{"compound": "Fe2RhMn3Ni2", "space_group": "R3m", "method": "DFT-PBEsol", "remark": "doubtful; another spin order may be lower", "total magnetic moment per formula unit [μB]": 2.89}
{"compound": "trigonal Sr2LaRu3O9", "space_group": "P-3m1", "method": "SOGGA", "remark": "another spin order may be lower", "net magnetic moment [μB per formula unit]": 4.02}
{"compound": "BeSiAs2", "space_group": "P-4m2", "method": "DFT-r2SCAN", "magnetic moment per formula unit [μB]": 0.00}
{"compound": "monoclinic Cr2HfTaC2N2", "space_group": "C2/m", "method": "HSE12s", "remark": "another spin order may be lower", "total spin moment [μB/formula unit]": 5.00}
{"compound": "triclinic S12A7 (Sr12Al14O33)", "space_group": "P1", "method": "r2SCAN0", "total spin moment [μB/formula unit]": 0.00}
{"compound": "hexagonal ThCoAu", "space_group": "P63/mmc", "method": "DFT (LDA)", "remark": "another spin order may be lower", "magnetic moment per formula unit [μB]": 0.73}
{"compound": "wurtzite magnesium sulfide", "space_group": "P63mc", "method": "HSE06+D3", "net moment per formula unit [μB]": 0.00}
{"compound": "rhombohedral LiLaSe2", "space_group": "R-3m", "method": "DFT-r2SCAN", "magnetic moment [μB/formula unit]": 0.00}